Computed values

crystal	symmetry	system	method	remark	surface energy σ [J/m²]
(10-10) hexagonal Y3IrPd2Al3 surface	P-62m	18.1 Å slab	HSE06	doubtful: it includes the strain energy of another functional's geometry	1.31